{"compound": "SrY2O4", "space_group": "Cmcm, #63", "system": "at a temperature of 600 K", "method": "r²SCAN", "lattice thermal conductivity [W/(m K)]": 4.0, "isotopically pure lattice thermal conductivity [W/(m K)]": 4.0, "lattice thermal conductivity in 100 nm grains [W/(m K)]": 3.3, "lattice thermal diffusivity [mm²/s]": 1.5, "isochoric heat capacity [MJ/(m³ K)]": 2.66, "heat capacity weighted anharmonic linewidth percent of frequency": 4.2}
{"compound": "LaYO2Se", "space_group": "P21/m, #11", "system": "at a temperature of 600 K", "method": "r²SCAN", "lattice thermal conductivity [W/(m K)]": 2.8, "isotopically pure lattice thermal conductivity [W/(m K)]": 2.9, "lattice thermal conductivity in 100 nm grains [W/(m K)]": 2.3, "lattice thermal diffusivity [mm²/s]": 1.4, "isochoric heat capacity [MJ/(m³ K)]": 1.96, "heat capacity weighted anharmonic linewidth percent of frequency": 3.8}
{"compound": "CdBeS2", "space_group": "Pna21, #33", "system": "at a temperature of 300 K", "method": "r²SCAN", "lattice thermal conductivity [W/(m K)]": 7.7, "isotopically pure lattice thermal conductivity [W/(m K)]": 7.9, "lattice thermal conductivity in 100 nm grains [W/(m K)]": 2.9, "lattice thermal diffusivity [mm²/s]": 4.2, "isochoric heat capacity [MJ/(m³ K)]": 1.82, "heat capacity weighted anharmonic linewidth percent of frequency": 1.2}
{"compound": "PtSeS", "space_group": "P3m1", "system": "at 600 K", "method": "r2SCAN+rVV10", "lattice thermal conductivity (a) [W/(m K)]": 38, "lattice thermal conductivity (b) [W/(m K)]": 38, "lattice thermal conductivity (c) [W/(m K)]": 1.9}
{"compound": "Na3Mg2UTe6", "space_group": "C2/m", "system": "at 300 K", "method": "r2SCAN+rVV10", "lattice thermal conductivity (a) [W/(m K)]": 1.2, "lattice thermal conductivity (b) [W/(m K)]": 1.1, "lattice thermal conductivity (c) [W/(m K)]": 0.91}
{"compound": "SrLaON", "space_group": "Pmma, #51", "system": "at a temperature of 300 K", "method": "r²SCAN", "lattice thermal conductivity (a) [W/(m K)]": 15, "lattice thermal conductivity (b) [W/(m K)]": 8.8, "lattice thermal conductivity (c) [W/(m K)]": 8.1}
{"compound": "β-AgVO3", "space_group": "Cm, #8", "system": "at a temperature of 300 K", "method": "r²SCAN", "lattice thermal conductivity (a) [W/(m K)]": 0.92, "lattice thermal conductivity (b) [W/(m K)]": 2.3, "lattice thermal conductivity (c) [W/(m K)]": 0.82}
{"compound": "CaRu2O6", "space_group": "P-31m", "system": "at 600 K", "method": "r²SCAN", "lattice thermal conductivity [W/(m K)]": 4.1, "isotopically pure lattice thermal conductivity [W/(m K)]": 4.1, "lattice thermal conductivity in 100 nm grains [W/(m K)]": 3.4, "lattice thermal diffusivity [mm²/s]": 1.4, "isochoric heat capacity [MJ/(m³ K)]": 3.03, "heat capacity weighted anharmonic linewidth percent of frequency": 2.9}
{"compound": "Gd5Lu3O12", "space_group": "I212121, #24", "system": "at a temperature of 300 K", "method": "r²SCAN", "lattice thermal conductivity (a) [W/(m K)]": 10, "lattice thermal conductivity (b) [W/(m K)]": 10, "lattice thermal conductivity (c) [W/(m K)]": 9.9}
{"compound": "MnCrVS4", "space_group": "Cm, #8", "system": "at a temperature of 300 K", "method": "r²SCAN", "lattice thermal conductivity [W/(m K)]": 3.7, "isotopically pure lattice thermal conductivity [W/(m K)]": 3.7, "lattice thermal conductivity in 100 nm grains [W/(m K)]": 2.6, "lattice thermal diffusivity [mm²/s]": 1.7, "isochoric heat capacity [MJ/(m³ K)]": 2.19, "heat capacity weighted anharmonic linewidth percent of frequency": 2.1}
{"compound": "NaPdPS4", "space_group": "I4/mcm", "system": "at 300 K", "method": "r²SCAN", "lattice thermal conductivity [W/(m K)]": 1.8, "isotopically pure lattice thermal conductivity [W/(m K)]": 1.9, "lattice thermal conductivity in 100 nm grains [W/(m K)]": 1.5, "lattice thermal diffusivity [mm²/s]": 1.2, "isochoric heat capacity [MJ/(m³ K)]": 1.51, "heat capacity weighted anharmonic linewidth percent of frequency": 6.0}
{"compound": "Mn5Ge2", "space_group": "Ibam", "system": "at 300 K", "method": "r²SCAN", "remark": "metallic, and in good metals electrons carry most of the heat; the lattice part leaves out scattering by electrons, so may be too high", "lattice thermal conductivity (a) [W/(m K)]": 4.1, "lattice thermal conductivity (b) [W/(m K)]": 3.4, "lattice thermal conductivity (c) [W/(m K)]": 3.8}
{"compound": "MgGaRhO4", "space_group": "Imma, #74", "system": "at a temperature of 300 K", "method": "r²SCAN", "lattice thermal conductivity [W/(m K)]": 52, "isotopically pure lattice thermal conductivity [W/(m K)]": 53, "lattice thermal conductivity in 100 nm grains [W/(m K)]": 20, "lattice thermal diffusivity [mm²/s]": 18, "isochoric heat capacity [MJ/(m³ K)]": 2.87, "heat capacity weighted anharmonic linewidth percent of frequency": 0.51}
{"compound": "La2ScAlS6", "space_group": "P21/c", "system": "at 600 K", "method": "r²SCAN", "lattice thermal conductivity [W/(m K)]": 1.4, "isotopically pure lattice thermal conductivity [W/(m K)]": 1.4, "lattice thermal conductivity in 100 nm grains [W/(m K)]": 1.2, "lattice thermal diffusivity [mm²/s]": 0.74, "isochoric heat capacity [MJ/(m³ K)]": 1.86, "heat capacity weighted anharmonic linewidth percent of frequency": 5.8}
{"compound": "distorted infinite-layer CaFeO2", "system": "at a temperature of 300 K", "method": "r2SCAN+U", "lattice thermal conductivity (a) [W/(m K)]": 9.9, "lattice thermal conductivity (b) [W/(m K)]": 9.9, "lattice thermal conductivity (c) [W/(m K)]": 6.2}
{"compound": "BiCuSnS4", "space_group": "Imma, #74", "system": "at a temperature of 300 K", "method": "r²SCAN", "lattice thermal conductivity [W/(m K)]": 1.6, "isotopically pure lattice thermal conductivity [W/(m K)]": 1.6, "lattice thermal conductivity in 100 nm grains [W/(m K)]": 1.1, "lattice thermal diffusivity [mm²/s]": 0.94, "isochoric heat capacity [MJ/(m³ K)]": 1.71, "heat capacity weighted anharmonic linewidth percent of frequency": 6.7}